Computed values

| formula | space group | system | functional | remark | result |
|---|---|---|---|---|---|
| YbHgF$_{4}$ | P4/mmm | - | r²SCAN | - | ħω_p 1.88 eV; rms band velocity at the Fermi level 1.22 ×10⁵ m/s; figure of merit ρ$_{0λ}$ 31.2 ×10⁻¹⁶ Ω m²; ω$_{p}$,min 1.17 eV; largest principal value of ω$_{p}$ 2.15 eV; resistivity × MFP along the best axis 24.2 ×10⁻¹⁶ Ω m² |
| MgGeO3 | P21/m | at 2 GPa | r2SCAN+D3(BJ) | doubtful | directional harmonic mean hole mass ⟨1/m$_{h}$*⟩⁻¹ 3.997 m0 |
| cubic calcium metatantalate | - | electrons in the conduction band | HSE06 + spin-orbit coupling | - | Seebeck coefficient (1e+18 cm⁻³ doping, 300 K) -498 μV/K; Seebeck coefficient (1e+19 cm⁻³ doping, 300 K) -303 μV/K; Seebeck coefficient (1e+20 cm⁻³ doping, 300 K) -138 μV/K; Seebeck coefficient (1e+21 cm⁻³ doping, 300 K) -48 μV/K |
| Nb$_{5}$Ir$_{7}$ | Pmm2 | +2.4% (001) biaxial strain | MS-PBEl | - | density of states within about 0.4 eV of the Fermi energy 0.838 states/eV per atom |
| ZnB₂O₄ | #15 | - | SCAN | doubtful: it includes the strain energy of another functional's geometry | formation energy per atom -2.35 eV/atom |
| Pd$_{15}$Cu$_{4}$Ag | P4/mmm | - | r²SCAN | - | orbital-resolved DOS at E$_{F}$ for Pd 4d (eV⁻¹ per Pd atom) 1.25; orbital-resolved DOS at E$_{F}$ for Cu 3d (eV⁻¹ per Cu atom) 0.15; orbital-resolved DOS at E$_{F}$ for Ag 4d (eV⁻¹ per Ag atom) 0.063 |
| Cu$_{2}$WTe$_{4}$ | I-42m | - | HSE | - | high-frequency dielectric constant ε$_{∞}$ 9.50; refractive index 3.08; optical anisotropy Δn 0.208; below-bandgap Fresnel reflectance 0.260; electronic polarizability volume 34.4 Å³ per formula unit |
| MgSb2Te4 | R-3m | - | r²SCAN | - | r2SCAN electron-phonon coupling constant λ at a doping of 0.1 holes per atom 0.38; ω$_{log}$ (r2SCAN, 0.1 holes/atom) 8.7 meV; anisotropic T$_{c}$ at a doping of 0.1 holes per atom (r2SCAN) 0.3 K; r2SCAN T$_{c}$ for p-type doping of 0.1 holes per atom 0.2 K |
| Cu$_{3}$ZrTe$_{4}$ | P-43m | - | r2SCAN+rVV10 | - | ε$_{2}$ at 3 eV excluding the intraband (Drude) term 11; ε$_{2}$ at 5 eV excluding the intraband (Drude) term 7.6 |
| Ba2Hf3Se8 | C2/m | - | r2SCAN+rVV10 | - | elastic constant C$_{44}$ 22.2 GPa; elastic constant C$_{55}$ 24.4 GPa; elastic constant C$_{66}$ 3.1 GPa; elastic constant C$_{15}$ 0.0 GPa; elastic constant C$_{25}$ 4.0 GPa; elastic constant C$_{35}$ 2.4 GPa |
| ThWB$_{4}$ | Cmmm | - | r²SCAN | - | reflectivity for light of wavelength 450 nm 42 %; reflectivity for light of wavelength 550 nm 44 %; reflectivity for light of wavelength 633 nm 45 %; reflectivity for light of wavelength 650 nm 45 % |
| Mg$_{3}$Cd$_{2}$HgS$_{6}$ | Cm | neutral point defect V$_{Cd}$ (site 2 of 2), 36-atom host supercell, chemical potentials taken from the elemental phases | DFT-LDA | doubtful: it includes the strain energy of another functional's geometry | E$_{f}$ 4.47 eV |
| CrNb6O4 | I4mm | j: 0.85, double counting: following, bands: pbesol, kelvin: 600 | PBEsol+DMFT at 600 K with J = 0.85 eV | - | magnetic-ion contribution to the states at the poorer edge of the DMFT gap (0 if there is no gap or a wide band sets it) 0.00 % |
| Sc$_{3}$Ir$_{2}$ | P-3m1 | - | r²SCAN | - | bulk modulus K 127 GPa |
| AlB$_{2}$ (aluminium diboride) | Cmcm | - | r²SCAN | - | charge-current spin polarization P$_{j}$ (majority spin positive) 0.00 %; ω$_{p}$,min over all directions 5.29 eV; ω$_{p}$ (maximum over directions) 8.14 eV; product of bulk resistivity and electron mean free path 14.1 10⁻¹⁶ Ω m²; ρλ figure of merit along the optimum axis 9.1 10⁻¹⁶ Ω m²; ρ$_{0λ}$ along the worst transport axis 21.1 10⁻¹⁶ Ω m² |
| In$_{2}$Ti$_{2}$O$_{7}$ | C2/m | - | HSE | - | theoretical E$_{gap}$ 4.88 eV |